r2SCAN + SOC predicts that AgBiS2 in R-3m (remark: The undoped crystal's own electrons and holes change the coefficient by 10 μV/K or more up to 10¹⁹ per cm³ at 600 K and up to 10²⁰ at 900 K, and the second set's often at heavier doping and lower temperature too. Those values hang on the gap, and on giving electrons and holes the same relaxation time. r2SCAN usually makes a gap too narrow. HSE06 gives these bands a gap of 0.67 eV) has a undoped conductivity over relaxation time (300 K) of 0.0025 ×10¹⁸ per Ω m s, a undoped conductivity over relaxation time (600 K) of 0.31 ×10¹⁸ per Ω m s and a undoped conductivity over relaxation time (900 K) of 2.0 ×10¹⁸ per Ω m s.

r2SCAN + SOC gives α-La₂S₃ (remark: The undoped crystal's own electrons and holes change the coefficient by 10 μV/K or more up to 10¹⁸ per cm³ at 900 K, and the second set's often at heavier doping and lower temperature too. Those values hang on the gap, and on giving electrons and holes the same relaxation time. r2SCAN usually makes a gap too narrow. HSE06 gives these bands a gap of 1.68 eV) a undoped conductivity over relaxation time (a, 900 K) of 0.0029 ×10¹⁸ per Ω m s, a undoped conductivity over relaxation time (b, 900 K) of 0.0027 ×10¹⁸ per Ω m s and a undoped conductivity over relaxation time (c, 900 K) of 0.0026 ×10¹⁸ per Ω m s.

r2SCAN+rVV10 gives trigonal Li₂CrO₂ in No. 164 (remark: not the ground state) an energy of formation of -1.76 eV/atom.

rVV10 gives triclinic C₁₂H₁₂Br₄CuN₂ in No. 2 (+1.6% biaxial strain in the (100) plane) an energy relative to the unstrained cell of 0.409 meV/atom and a mean in-plane stress, positive in tension of 0.323 GPa.

r2SCAN predicts that hexagonal Ti₆Bi₂As in No. 189 has a shear modulus of 45.6 GPa, a Young's modulus of 121 GPa, a Poisson ratio of 0.32, a density of 7.71 g/cm³, a hydrostatic bulk modulus of 114 GPa and a universal anisotropy index of 0.26.

r2SCAN+rVV10 predicts that monoclinic C₁₁H₁₂Cl₄CuN₂ in No. 15 has a field gradient Vzz (N) of -2.80 ×10²¹ V/m², a field gradient's asymmetry (N) of 0.30, a quadrupole coupling size (N) of 1.38 MHz, a highest NQR line (N) of 1.14 MHz, a field gradient Vzz (Cu) of -14.1 ×10²¹ V/m² and a field gradient's asymmetry (Cu) of 0.00.

r2SCAN gives the (001) facet of monoclinic WNiPt in No. 11 (no spin) a surface energy of 2.84 J/m2.

r2SCAN gives NiAs-type CoS a reflectance (450 nm) of 47 %, a reflectance (550 nm) of 49 %, a reflectance (633 nm) of 46 % and a reflectance (650 nm) of 45 %.

r2SCAN+D3 gives the (001) facet of monoclinic ZrSb₃ in No. 11 a surface energy of 0.23 J/m2.

r2SCAN predicts that tetragonal WCrCo₂ in No. 123 has a colour CIELAB (L*) of 84, a colour CIELAB (a*) of -2, a colour CIELAB (b*) of 2 and a colour CIELAB (C*) of 3.

r2SCAN predicts that trigonal Ac₃ScRh₂O₉ in No. 164 has an energy above hull of 32 meV/atom, a cohesive energy of 6.22 eV/atom, a density of 9.08 g/cm³ and a formation energy with spin-orbit coupling of -2.809 eV/atom.

r2SCAN with HSE06 band edges predicts that the Sb–GaN (0001̄) interface (remark: this method failed its lab check) has an electron barrier of 0.70 eV and a hole barrier of 2.46 eV.

r2SCAN with spin-orbit coupling predicts that tetragonal HgBeSe₂ in No. 122 has an overall share of the valence edge's spins on one axis in r2SCAN of 50 %, a spin splitting at the conduction edge in r2SCAN of 0.000 meV, a linear coefficient of the conduction edge's spin splitting in r2SCAN of 0.03 eV Å, a share of Rashba's pattern in the conduction edge's spins in r2SCAN of 0.00 % and a valley splitting of the valence edge in r2SCAN of 0.000 meV.

r2SCAN predicts that orthorhombic TlSiF₅ in No. 44 has a distance to the next valence band of 1.12 eV.

r2SCAN gives Sc2Ni2Au in P4/mbm a unscreened plasma energy of free electrons of 4.11 eV, a least unscreened plasma energy over polarisations of 4.01 eV, a lowest plasmon of 12.26 eV, a plasmonic quality −ε1/ε2 at 633 nm of 0.13, a sunlight absorbed by an opaque piece of 39 % and a daylight through a 10 nm film of 26 %.

r2SCAN+rVV10 predicts that monoclinic La₆P₅S in No. 12 has a volume of 27.2 Å³/atom.